Simulation summary

| formula | symmetry | method | unit-cell volume [Å³] | number of formula units Z |
|---|---|---|---|---|
| AlNbO4 | I41md | PET-MAD-S 1.6 (machine-learned potential) | 247.7 | 4 |